Simulation summary

* ScPdGa (Cmcm): GGA-PBEsol longitudinal acoustic velocity (polycrystalline average) 5.032 km/s, transverse elastic wave velocity in the polycrystal 2.604 km/s, Debye temperature from elastic constants 338.3 K
* Sr6SnSiNF (F-43m): PET-MAD-S 1.6 (machine-learned potential) longitudinal acoustic velocity (polycrystalline average) 4.417 km/s, transverse elastic wave velocity in the polycrystal 2.725 km/s, Debye temperature from elastic constants 296.1 K
* VCr3W2 (Amm2): HSE06 longitudinal acoustic velocity (polycrystalline average) 6.039 km/s, transverse elastic wave velocity in the polycrystal 3.102 km/s, Debye temperature from elastic constants 439.3 K
* KNbO3 (Pm-3m): r²SCAN longitudinal acoustic velocity (polycrystalline average) 8.800 km/s, transverse elastic wave velocity in the polycrystal 5.176 km/s, Debye temperature from elastic constants 730.8 K
* SrZnGa (Imm2): GGA-PBEsol longitudinal acoustic velocity (polycrystalline average) 3.989 km/s, transverse elastic wave velocity in the polycrystal 2.372 km/s, Debye temperature from elastic constants 276.2 K
* B3N2As (C222): GFN1-xTB (tight binding) longitudinal acoustic velocity (polycrystalline average) 10.78 km/s, transverse elastic wave velocity in the polycrystal 6.650 km/s, Debye temperature from elastic constants 1080 K
* K2NaP (F-43m): MACE-MPA-0 (machine-learned potential) longitudinal acoustic velocity (polycrystalline average) 3.874 km/s, transverse elastic wave velocity in the polycrystal 1.701 km/s, Debye temperature from elastic constants 190.9 K
* NbNiCuIn (F-43m): PET-OMat-S (machine-learned potential) longitudinal acoustic velocity (polycrystalline average) 4.825 km/s, transverse elastic wave velocity in the polycrystal 2.259 km/s, Debye temperature from elastic constants 305.6 K
* cubic BaF2 (Fm-3m): HISS longitudinal acoustic velocity (polycrystalline average) 4.444 km/s, transverse elastic wave velocity in the polycrystal 2.345 km/s, Debye temperature from elastic constants 288.6 K; vs lab value: longitudinal speed of sound 4.342 km/s (fluorite, 298 K, Hill average, pulse superposition), transverse speed of sound 2.28 km/s (fluorite, polycrystal), Debye temperature 283 K (cubic)
* FePdNi (C2/m): r²SCAN longitudinal acoustic velocity (polycrystalline average) 5.248 km/s, transverse elastic wave velocity in the polycrystal 2.483 km/s, Debye temperature from elastic constants 357.0 K
* MgRuRhSi (F-43m): SevenNet-0 (machine-learned potential) longitudinal acoustic velocity (polycrystalline average) 6.038 km/s, transverse elastic wave velocity in the polycrystal 2.689 km/s, Debye temperature from elastic constants 379.4 K
* Cs2PdH6 (Fm-3m): MACE-MPA-0 (machine-learned potential) longitudinal acoustic velocity (polycrystalline average) 3.079 km/s, transverse elastic wave velocity in the polycrystal 1.632 km/s, Debye temperature from elastic constants 199.8 K
* La6C2SnSb (Fm-3m): MACE-MPA-0 (machine-learned potential) longitudinal acoustic velocity (polycrystalline average) 3.757 km/s, transverse elastic wave velocity in the polycrystal 2.012 km/s, Debye temperature from elastic constants 222.1 K
* MnFe2Ni (R-3m): GGA-PBEsol (remark: doubtful) longitudinal acoustic velocity (polycrystalline average) 6.659 km/s, transverse elastic wave velocity in the polycrystal 3.873 km/s, Debye temperature from elastic constants 587.8 K
* LiVPtZn (F-43m), on the lattice of LiNbPtZn: N12 longitudinal acoustic velocity (polycrystalline average) 4.330 km/s, transverse elastic wave velocity in the polycrystal 2.490 km/s, Debye temperature from elastic constants 339.0 K
* LaIrPt (Imma): GGA-PBEsol longitudinal acoustic velocity (polycrystalline average) 4.251 km/s, transverse elastic wave velocity in the polycrystal 2.181 km/s, Debye temperature from elastic constants 273.1 K
* MnReB8 (P2/m), in the unit cell of MnFeB8: r²SCAN longitudinal acoustic velocity (polycrystalline average) 10.07 km/s, transverse elastic wave velocity in the polycrystal 6.051 km/s, Debye temperature from elastic constants 1034 K
* Ta3Pt (Pm-3n): MACE-MPA-0 (machine-learned potential) longitudinal acoustic velocity (polycrystalline average) 4.981 km/s, transverse elastic wave velocity in the polycrystal 2.421 km/s, Debye temperature from elastic constants 314.5 K
* Au2ZnSiS3Se (Cm): GGA-PBEsol (remark: doubtful: it relaxed to a cell whose proportions differ from the given one's by over 8%) longitudinal acoustic velocity (polycrystalline average) 3.049 km/s, transverse elastic wave velocity in the polycrystal 1.554 km/s, Debye temperature from elastic constants 188.1 K
* LaRuZn4 (F-43m): PET-OMAD-S (machine-learned potential) longitudinal acoustic velocity (polycrystalline average) 4.080 km/s, transverse elastic wave velocity in the polycrystal 1.750 km/s, Debye temperature from elastic constants 232.7 K
* Nb6MoSn (Pm-3): PET-MAD-S 1.6 (machine-learned potential) longitudinal acoustic velocity (polycrystalline average) 4.830 km/s, transverse elastic wave velocity in the polycrystal 2.316 km/s, Debye temperature from elastic constants 293.7 K
* YRu (P63/mmc): r²SCAN longitudinal acoustic velocity (polycrystalline average) 4.809 km/s, transverse elastic wave velocity in the polycrystal 2.421 km/s, Debye temperature from elastic constants 284.3 K
* GaSb-I, 3 GPa: PET-OMAD-S (machine-learned potential) longitudinal acoustic velocity (polycrystalline average) 4.064 km/s, transverse elastic wave velocity in the polycrystal 2.107 km/s, Debye temperature from elastic constants 234.1 K; vs lab value: GaSb (F-43m) at ambient pressure: longitudinal speed of sound 4.26 km/s (298 K), transverse speed of sound 2.52 km/s; GaSb (cubic, F-43m) at ambient pressure: Debye temperature 269 K (300 K)
* Y2Si2O7 (Fd-3m): MACE-MPA-0 (machine-learned potential) longitudinal acoustic velocity (polycrystalline average) 8.739 km/s, transverse elastic wave velocity in the polycrystal 4.868 km/s, Debye temperature from elastic constants 738.9 K